V3O7 in #59, at 300 K
functional: r2SCAN+U+rVV10
phononic part of the thermal conductivity: 7.4 W/mK
isotope-pure lattice thermal conductivity (LTC): 7.5 W/mK
κ_lat (grain size 100 nm): 5.1 W/mK
phononic thermal diffusivity: 3.1 mm²/s
CV/V: 2.44 MJ/(m³ K)
heat-capacity-weighted anharmonic phonon linewidth as a percentage of frequency: 1.8

Ag2Au in #139, +2% biaxial strain in the (001) plane
functional: HSE06
softest optical mode frequency at q = 0 (negative if unstable): 80.05 cm^-1

Hf4C3 (11-20) in #166, 6.5 Å film
functional: LDA
DOS within ~0.2 eV of EF: 0.575 states/eV per atom

orthorhombic SiS2 in #72, negative charge carriers (e⁻)
functional: HSE06 + SOC
max. power factor/τ (T = 300 K): 7.9 ×10¹⁰ W/(m K² s)
max. power factor/τ (T = 600 K): 20 ×10¹⁰ W/(m K² s)
max. power factor/τ (T = 900 K): 33 ×10¹⁰ W/(m K² s)

KNa2P3O9 in #2, interstitial hydrogen (H(i))
functional: HSE06
transition level (+1/-1) above Ev: 4.09 eV
transition level (+1/-1) below Ec: 3.07 eV

ZrAl3-type MgPd3
functional: r²SCAN
magnesium phonon band centre: 236 cm^-1
palladium phonon band centre: 131 cm^-1

Y4Ni2Si3Ge in Cm
functional: r²SCAN
remark: doubtful: it includes the strain energy of another functional's geometry
ΔHf: -0.87 eV/atom

BaPdAu2 in #166
functional: r²SCAN
interband imaginary permittivity ε″ at 3 eV: 6.4
interband imaginary permittivity ε″ at 5 eV: 4.6

NiPdCuAl in #216
functional: r²SCAN
average QTAIM charge of Ni: -0.59 e
average QTAIM charge of Pd: -1.32 e
average QTAIM charge of Cu: 0.06 e
average QTAIM charge of Al: 1.86 e

Mn3Ga2Al2 in #12
functional: PBEsol
resistivity ρ at 300 K: 57.0 μΩ·cm

chalcopyrite MgSnSb2
functional: r2SCAN+rVV10
average Bader volume per Mg atom: 8.2 Å³
average Bader volume per Sn atom: 30.4 Å³
average Bader volume per Sb atom: 49.3 Å³

In(SeO3)(OH) in P-1, Zn on In's site, site 2i at 0.31 0.69 0.49
functional: r2SCAN with HSE06 band edges
remark: further charges may be stable
ZPL (e⁻ capture at q = 0): 3.54 eV
structural relaxation energy after a defect of charge 0 captures an electron: 1.27 eV
avg. phonon energy (e⁻ capture at q = 0): 90 meV
classical energy barrier to non-radiative electron capture by the defect in charge state 0: 1.01 eV
luminescence peak if a centre of charge 0 captures an electron radiatively: 2.26 eV
luminescence band width at 300 K for capture of an electron by the defect with charge 0: 0.82 eV

Ti4Mn5Al in #83, double counting: fixed, bands: r2scan, kelvin: 600
functional: r2SCAN+DMFT at 600 K with a fixed double counting, paramagnetic
DMFT-calculated electronic gap of the paramagnet: 0.0 eV
largest long-lived local moment of the paramagnet along a single axis from dynamical mean-field theory: 1.13 μ_B
maximum DMFT instantaneous local moment √⟨m_z²⟩: 2.21 μ_B

TbBi2O4Br in #123
functional: r2SCAN shifted to the HSE06 gap
remark: 4f levels left out
calculated blueshift of the absorption onset from the bandgap: 0.79 eV
photon energy at which the direct absorption coefficient reaches 10 μm⁻¹: 4.29 eV
direct optical absorption coefficient α at λ = 589 nm: 0.00 per μm
ideal solar cell efficiency for a 0.5 μm thick absorber with direct absorption only: 3.3 %

Hf9Mo4Ni in P63/mmc
functional: r²SCAN
DOS at the Fermi level (SOC included): 0.83 per eV per atom

As2O2S in P1
functional: r2SCAN+rVV10
volume per atom: 20.8 Å3/atom

La5Si3 (0001) in #193
functional: r²SCAN
surface energy: 0.79 J/m²

orthorhombic BeSiN2 in Pna21, Be on Si's site
functional: r2SCAN with HSE06 band edges
double acceptor level (-1/-2) above Ev: 2.19 eV
double acceptor level (-1/-2) below Ec: 4.31 eV

YbZn2 in Imma
functional: r²SCAN
remark: metallic, and in good metals electrons carry most of the heat
Pugh ratio (K/G): 2.03
speed of sound (longitudinal): 3.40 km/s
vt: 1.86 km/s
mean sound velocity vm: 2.07 km/s
Debye temperature: 228 K
minimum lattice thermal conductivity: 0.54 W/mK

B2 YAg(110)/c-BN(110)
functional: r2SCAN+rVV10
remark: this method failed a lab check: work of separation
separation work: 1.72 J/m²

G-Pr2Si2O7
functional: r²SCAN
average QTAIM charge of Pr: 2.32 e
average QTAIM charge of Si: 3.31 e
average QTAIM charge of O: -1.61 e

LiGaCl4 in #82
functional: r2SCAN+rVV10
average Bader volume per Li atom: 3.6 Å³
average Bader volume per Ga atom: 11.0 Å³
average Bader volume per Cl atom: 33.7 Å³

Cu2C5NH4SBr in #7
functional: r²SCAN
electron density-of-states effective mass: 2.4 m_0
CB effective density of states at 300 K: 9.6e+19 cm^-3
gap to the next-higher conduction band: 0.06 eV
mh*: 1.2 m_0
hole DOS effective mass: 2.5 m_0
Nv at 300 K: 1e+20 cm^-3

InGaNAs in Pmc21
functional: PBEsol
Hill-averaged shear modulus GH: 41.48 GPa
Young's modulus (Voigt–Reuss–Hill average): 108.7 GPa
ν (Hill average): 0.311
Vickers hardness (empirical model): 6.263 GPa
polycrystalline longitudinal sound velocity: 4.967 km/s
transverse wave speed cT in a polycrystalline solid: 2.603 km/s